Formula & Space group & Case & Theory & Remark & Electron effective mass m* [m₀] \\
\hline
H6VO3F3 & R3m & - & v2-sregTM & doubtful & 8.37 \\
RbLiSnS$_{2}$ & C2/m, #12 & - & r2SCAN+rVV10 & - & 0.35 \\
demicheleite-(Br) (BiSBr) & - & (010) biaxial strain, ε$_{∥}$ = +3.6%, ε$_{⊥}$ = 0 & r2SCAN+D3(BJ) & - & 0.44 \\
AgAl$_{3}$Sb$_{2}$Te$_{2}$ & P-4m2, #115 & - & DFT-r2SCAN & doubtful & 0.15 \\
Ce$_{3}$CuS$_{6}$ & Cmc2$_{1}$, #36 & - & DFT-r2SCAN & - & 25.00 \\
SmYGeI$_{2}$ & P3m1, #156 & - & r2SCAN+rVV10 & - & 0.33 \\
CaUNbO6 & P-31c & - & r2SCAN+U & - & 7.70 \\
KGeIO6 & P312 & - & DFT-r2SCAN & - & 0.68 \\